According to r2SCAN+rVV10 with HSE06 band edges, a F substitutional on Se (F_Se) in K₂AgAs₃Se₆ (P2₁/c, #14) (4e Wyckoff site, (x, y, z) = (0.09, 0.22, 0.06)) has a transition level ε(+1/−1) measured from the VBM of 1.15 eV and a transition level ε(+1/−1) measured down from the CBM of 0.99 eV.

At the DFT (r2SCAN) level, ErY3Cu4Ge4 (P63mc) shows a volume of 18.9 Å³ per atom.